Computed values

| crystal | space group | functional | result |
|---|---|---|---|
| VCu4ZnAl2 | P4/mmm, tetragonal | DFT (r2SCAN) | energy above the convex hull 69 meV per atom; crystal binding energy relative to isolated atoms 3.76 eV per atom; DOS at E_F 0.28 per eV per atom; bare Sommerfeld coefficient 5.36 mJ/(mol K²); ρ 6.85 g cm⁻³ |
| MgNb2O6 | Pbcn | r2SCAN, quasi-harmonic to first order, at constant pressure, with the electrons' part, if any | r2SCAN-calculated heat capacity Cp at 300 K 167.4 J/(mol K) |